Calculated properties

DFT-HSE06 run on monoclinic Sr3In2As4 (space group C2/m, monoclinic) finished: unit cell volume = 550.6 Å³, number of atoms in the cell = 18
SCAN run on rhombohedral ScAsO3 (space group R3m, rhombohedral) finished: conventional cell volume (hexagonal axes) = 217.5 Å³, number of formula units Z = 3
EAM (force field) run on L12 Au3Pd (space group Pm-3m) finished: volume of the conventional unit cell (Z = 1) = 65.57 Å³
r2SCAN+D3(BJ)-ATM+SOC run on rhombohedral LaHCl2 (space group R3m, rhombohedral) finished: volume of the conventional unit cell (hexagonal axes) = 274.7 Å³, number of formula units Z = 3
rev-vdW-DF2 run on trigonal CrPCl (space group P3m1, trigonal) finished: volume of the conventional unit cell (Z = 1) = 56.76 Å³
PET-OMAD-S+D3(BJ) (machine-learned potential) run on trigonal CsYCdCl6 (space group P312, trigonal) finished: cell volume (Z = 1) = 287.9 Å³
DFT-r2SCAN run on rhombohedral Zr5Al2C3 (space group R-3m, rhombohedral) finished: unit cell volume (hexagonal axes, Z = 3) = 496.8 Å³
DFT-PBEsol run on monoclinic Ga2B2AsSb3 (space group Pm, monoclinic) finished: unit cell volume = 174.4 Å³, number of formula units Z = 1
vdW-DF-C09 run on tetragonal Sr2Fe2OS2F2 (space group I4/mmm, tetragonal) finished: conventional cell volume (18 atoms) = 279.4 Å³
DFT-r2SCAN run on Ca3Cu8Sn4 (space group P63mc) finished: conventional cell volume = 549.6 Å³, number of atoms in the cell = 30
DFT-r2SCAN run on Ba3InO (space group Pm-3m) finished: unit cell volume (Z = 1) = 167.5 Å³
DFT-r2SCAN run on orthorhombic CaPdNiAl5 (space group Imm2, orthorhombic) finished: cell volume = 278.6 Å³, number of atoms in the cell = 16